First-principles data

Th6Mn23-type Hf6Co23; PBEsol+DMFT at 600 K with a fixed double counting; proportion of states on the magnetic ions at the poorer edge of the DMFT band gap, defined as 0 if the gap is absent or set by a broad band: 0.00 %; average long-lived magnetic moment of the Co atoms from DMFT: 0.53 μ_B
Fe2 Ga3 Mn4 (space group C2/m, monoclinic), double counting: fixed, bands: pbesol, kelvin: 600; PBEsol+DMFT at 600 K with a fixed double counting; proportion of states on the magnetic ions at the poorer edge of the DMFT band gap, defined as 0 if the gap is absent or set by a broad band: 0.00 %; average long-lived magnetic moment of the Mn atoms from DMFT: 2.94 μ_B